Calculated properties

Q: What does PBEsol+DMFT give for NiNa$_2$CuO$_4$ (space group P2/m)?
A: The largest persistent d-electron local moment in the paramagnet is 1.753 μ_B and the maximum equal-time d-shell moment is 1.815 μ_B.

Q: What does r2SCAN give for LaIr$_2$GeAs (space group P4/nmm)?
A: The magnitude of C$_Q$(Ge) is 19.6 MHz, the highest ν$_{NQR}$(Ge) is 3.27 MHz, the EFG tensor eigenvalue V$_{zz}$ for As is -6.42 ×10²¹ V/m², the (V$_{xx}$ − V$_{yy}$)/V$_{zz}$ at the As site is 0.00, the magnitude of C$_Q$(As) is 48.2 MHz and the highest ν$_{NQR}$(As) is 24.1 MHz.

Q: What does r²SCAN+D3(BJ) give for VF$_2$Cl$_2$ (space group P2/c) (at 3 GPa)?
A: The cell length a is 4.788 Å, the unit cell dimension c is 4.763 Å, the mass per unit volume is 3.219 g/cc, the average nearest-neighbour interatomic distance is 1.975 Å and the relative change in volume ΔV/V$_0$ is -14.66 %.

Task: estimate the r²SCAN+rVV10 result for C$_7$H$_3$ClN$_4$ (space group P2$_1$/c).
Answer: number of electrons in occupied 2p states per C atom 2.4, occupied C 2p band center relative to the valence band maximum -5.71 eV, number of electrons in occupied 1s states per H atom 0.5, occupied H 1s band center relative to the valence band maximum -7.00 eV, number of electrons in occupied 2p states per N atom 3.3 and occupied N 2p band center relative to the valence band maximum -4.29 eV

Q: What does HSEsol give for TlZnI3 (space group C2/m)?
A: The strong-absorption onset (α = 10 μm⁻¹) is 3.887 eV, the spectral reflectance at 589 nm is 15.91 %, the n(589 nm) is 2.327, the Im(ñ) at 589 nm is 0.000, the n(193 nm) is 1.645 and the Im(ñ) at 193 nm is 1.536.

Q: What does r²SCAN+rVV10 give for Cs$_4$IO$_5$ (space group I4)?
A: The electron density-of-states effective mass is 0.67 m_e, the CB effective density of states at 300 K is 1.4e+19 cm⁻³, the gap to the next-higher conduction band in the same spin channel is 3.03 eV, the energy distance to the bottom of the conduction band of opposite spin is 2.16 eV, the effective mass of holes is 9.8 m_e and the hole density-of-states effective mass is 8.8 m_e.

Q: What does r2SCAN give for V$_4$Zn$_5$(110) (space group I4/mmm) (outermost layer half a plane of Zn, subsurface V$_2$Zn)?
A: The E$_{surf}$ is 1.79 J m⁻².

Q: What does r2SCAN give for BaPd5 (space group P6/mmm)?
A: The a-axis thermal pressure coefficient at 300 K is 3.9 MPa/K, the thermal pressure coefficient along the b axis at 300 K is 3.9 MPa/K and the ∂P$_c$/∂T at constant strain at 300 K is 4.6 MPa/K.

Task: estimate the r2SCAN result for Cu2ZnSiTe3S (space group Cm) (at 600 K).
Answer: phonon frequency below which 50% of the heat is carried 35 cm⁻¹ and phonon frequency below which 90% of the heat is carried 64 cm⁻¹

Q: What does r2SCAN give for Ca2Ag3InGa4 (space group P-4m2)?
A: The Ca 3d projected DOS at the Fermi level (states/eV per Ca atom) is 0.37, the Ag 4d projected DOS at the Fermi level (states/eV per Ag atom) is 0.076, the In 5s projected DOS at the Fermi level (states/eV per In atom) is 0.028, the In 5p projected DOS at the Fermi level (states/eV per In atom) is 0.28, the Ga 4s projected DOS at the Fermi level (states/eV per Ga atom) is 0.050 and the Ga 4p projected DOS at the Fermi level (states/eV per Ga atom) is 0.55.

Q: What does revTPSS give for Ca$_2$AlTaO$_6$ (space group Fm-3m)?
A: The directionally averaged hole effective mass (harmonic mean) is 1.113 m_e.

Task: estimate the r2SCAN result for Nb$_2$Ir$_2$InSb(110) (space group I-42d) (outermost layer Nb$_2$Ir$_2$InSb, subsurface Nb$_2$Ir$_2$InSb, from the bulk band edges).
Answer: surface EA 3.90 eV

Task: estimate the r²SCAN + spin-orbit coupling result for CuRhO$_2$ (space group P6$_3$/mmc) (remark: The undoped crystal's own electrons and holes change the coefficient by 10 μV/K or more up to 10¹⁹ per cm³ at 900 K, and the second set's often at heavier doping and lower temperature too. Those values, of which some even have their sign reversed, hang on the gap, and on giving electrons and holes the same relaxation time. r2SCAN usually makes a gap too narrow. HSE06 gives these bands a gap of 2.25 eV).
Answer: intrinsic Seebeck coefficient at 600 K -566 uV/K and intrinsic Seebeck coefficient at 900 K -410 uV/K

Q: What does r2SCAN give for BaCe2NpN5 (space group Immm)?
A: The electron band mass is 27.00 m_e.

Q: What does r2SCAN give for Cu3ZnV4O14 (space group P1)?
A: The elastic stiffness C11 is 98.3 GPa, the elastic stiffness C12 is 62.5 GPa, the elastic stiffness C13 is 65.5 GPa, the elastic stiffness C22 is 103 GPa, the elastic stiffness C23 is 71.3 GPa and the elastic stiffness C33 is 159 GPa.

Q: What does MACE-MPA-0 (machine-learned potential) give for CuAg7 (space group Fm-3m)?
A: The formation enthalpy is 0.05 eV per atom.

Q: What does r2SCAN give for Sc$_2$NbCo$_5$Si$_2$ (space group P4/mbm)?
A: The formation enthalpy is -0.44 eV per atom.

Task: estimate the r²SCAN+rVV10 result for K$_2$Ba$_2$Te$_3$ (space group I2$_1$3) (remark: without LO-TO splitting).
Answer: top zone-centre optical mode 125 cm⁻¹

Q: What does PET-OMat-S (machine-learned potential) give for NbFe$_2$ (space group I4/mmm) (remark: without LO-TO splitting)?
A: The top zone-centre optical mode is 251 cm⁻¹.

Task: estimate the r2SCAN result for MnPdAuIn (space group F-43m).
Answer: number of electrons in occupied 5s states per In atom 1.3, In 5s-band center vs. E$_F$ (occupied states) -6.56 eV, number of electrons in occupied 5p states per In atom 2.6 and In 5p-band center vs. E$_F$ (occupied states) -3.65 eV

Q: What does r²SCAN with HSE06 band edges give for a F$_{S}$ center in CaCu$_2$S$_2$ (space group P-3m1) (in the growth that favours it most)?
A: The defect formation energy at the valence band maximum (q = +1) is 0.67 eV, the defect formation energy at the valence band maximum (q = 0) is 2.62 eV and the defect formation energy at the valence band maximum (q = -1) is 4.15 eV.

Task: estimate the r²SCAN+rVV10 result for AgIn$_4$AlSe$_8$ (space group P-42m) (at 600 K).
Answer: phonon frequency below which 50% of the heat is carried 26 cm⁻¹ and phonon frequency below which 90% of the heat is carried 66 cm⁻¹

Q: What does r²SCAN+U give for LiNiAcF$_6$ (space group P312)?
A: The E$_{VBM}$ − E$_{VBM}$(opposite spin) is 0.15 eV and the conduction band edge splitting ΔE$_c$ between spin channels is 0.47 eV.

Task: estimate the r²SCAN+rVV10 result for La$_4$Sb$_2$AsP (space group P2/m).
Answer: elastic stiffness C46 18.1 GPa

Q: What does r²SCAN+rVV10 give for PdSbTe$_4$ (space group P2/m)?
A: The interband ε$_2$ at 3 eV is 8.2 and the interband ε$_2$ at 5 eV is 3.3.

Q: What does r2SCAN give for Hf2NbPt (space group P4/mmm)?
A: The Re ε$_r$ at 633 nm wavelength is -7.2 and the imaginary part of the dielectric constant at a wavelength of 633 nm is 22.

Q: What does r²SCAN shifted to the HSE06 gap give for LaMnN$_3$ (space group Cmcm)?
A: The refractive index extrapolated to infinite wavelength is 4.53, the electronic part of the relative permittivity (ε$_{el}$) is 20.5, the n(589 nm) is 3.19, the birefringence Δn at long wavelengths is 1.616, the optical anisotropy Δn (589 nm) is 2.240 and the direct absorption onset at α = 1 μm⁻¹ is 0.75 eV.

Task: estimate the r2SCAN result for Mg$_4$TaPt$_5$ (space group P4/mmm).
Answer: atomic volume 15.6 Å³/atom

Task: estimate the PBEsol result for ScZrRh$_2$ (space group P4/mmm).
Answer: N(E) within ~0.2 eV of E$_F$ 0.762 states/eV per atom, direction-averaged Drude plasma frequency 5.537 eV, Drude plasma frequency for light polarized in the basal plane 5.336 eV, c-axis Drude plasma frequency 5.919 eV, ⟨ρλ⟩ (orientational average) 8.768 10⁻¹⁶ Ω m² and in-plane ρ$_0$ × λ (⊥ c) 9.123 10⁻¹⁶ Ω m²

Task: estimate the r²SCAN+U result for Ni$_2$PdF$_6$ (space group P4$_2$/mnm).
Answer: B/G ratio 3.92, longitudinal sound velocity v$_L$ 5.47 km/s, S-wave velocity V$_S$ 2.39 km/s, average sound velocity 2.70 km/s, Debye temperature θ$_D$ 350 K and amorphous limit of the lattice thermal conductivity 1.1 W/(m K)

Task: estimate the PBEsol result for Ta$_5$Ti$_3$ (space group Im-3m) (remark: without LO-TO splitting).
Answer: top zone-centre optical mode 220 cm⁻¹

Task: estimate the r2SCAN result for K2PdS2 (space group Cmc21).
Answer: formation enthalpy -1.07 eV per atom